| Compound | Symmetry | Functional | Free-carrier plasma energy without interband screening [eV] | Lowest bare plasma energy over all polarisations [eV] | Lowest plasmon energy [eV] | Localised surface plasmon Q factor (−ε1/ε2) for 633 nm light | Solar absorptance of an opaque sample [%] | Light transmittance τv of a 10 nm layer [%] |
|---|---|---|---|---|---|---|---|---|
| WGa12Al6 | R-3 | DFT-r2SCAN | 4.85 | 4.68 | 14.72 | 0.47 | 27 | 11 |